PBEsol, quasi-harmonic to first order predicts that CuLi3O2 (Ibam) has a PBEsol coefficient of linear thermal expansion (CLTE) at room temperature, averaged over the three axes of 20.1 ppm/K, a PBEsol Grüneisen parameter γ at room temperature of 1.40 and a PBEsol thermal pressure coefficient at room temperature of 4.85 MPa/K.

GGA-PBE gives Ni2TiSc2Si3 (Cmcm) a volumetric mass density of 4.65 g/cc, an E_compound − E_competing phases of 33 meV atom⁻¹, a cohesive energy of 5.42 eV atom⁻¹ and a Fermi-level density of states of 0.68 per eV per atom.